{"compound": "In3PAs2", "space_group": "I-4m2", "method": "DFT-PBEsol", "cell volume V [Å³]": 327.4, "number of atoms in the cell": 12, "volume per atom [Å³]": 27.28}
{"compound": "Co3Pd5Ni2", "space_group": "P3m1", "method": "SevenNet-0 (machine-learned potential)", "cell volume V [Å³]": 134.1, "number of atoms in the cell": 10}
{"compound": "RuNi7Si4", "space_group": "P-3m1", "method": "PET-OMat-S (machine-learned potential)", "cell volume V (12 atoms) [Å³]": 134.7}
{"compound": "Ti2Ag5", "space_group": "I4/mmm", "method": "DFT-r2SCAN", "cell volume V [Å³]": 240.6, "number of formula units Z": 2}
{"compound": "CaTi2O5", "space_group": "Cmcm", "method": "DFT-r2SCAN", "cell volume V (32 atoms) [Å³]": 374.4}
{"compound": "LiMnO2", "space_group": "C2", "method": "DFT-r2SCAN", "cell volume V [Å³]": 282.2, "number of atoms in the cell": 32}
{"compound": "Sc4Si2N", "space_group": "I4/mmm", "method": "DFT-PBEsol", "cell volume V (14 atoms) [Å³]": 246.9, "volume per atom [Å³]": 17.64}
{"compound": "TaNbW2C3", "space_group": "R3m", "method": "DFT-r2SCAN", "cell volume V (hexagonal axes) [Å³]": 248.5, "number of formula units Z": 3}
{"compound": "VN", "space_group": "P63mc", "method": "DFT-PBE", "cell volume V (4 atoms) [Å³]": 42.82}
{"compound": "Ba12SrAu7", "space_group": "R-3", "method": "DFT-r2SCAN", "cell volume V (hexagonal axes, 60 atoms) [Å³]": 2857}
{"compound": "Cu2Mn3Ti(PO4)6", "space_group": "P1", "method": "r²SCAN+U", "cell volume V (Z = 1) [Å³]": 427.3}
{"compound": "RuSn2", "space_group": "I4/mcm", "method": "DFT (LDA)", "cell volume V [Å³]": 229.4, "number of formula units Z": 4}
{"compound": "VTlF2", "space_group": "R-3m", "method": "DFT-r2SCAN", "cell volume V (hexagonal axes) [Å³]": 233.6, "number of formula units Z": 3}
{"compound": "Hg2Zn3S4Se", "space_group": "R3m", "method": "PET-MAD-S 1.6 (machine-learned potential)", "cell volume V (hexagonal axes) [Å³]": 678.9, "number of formula units Z": 3}
{"compound": "Na2BaSi2O6", "space_group": "P21", "method": "DFT-r2SCAN", "cell volume V [Å³]": 309.3, "number of formula units Z": 2}
{"compound": "Sb", "space_group": "I41/amd", "method": "r²SCAN+rVV10", "cell volume V (4 atoms) [Å³]": 114.6}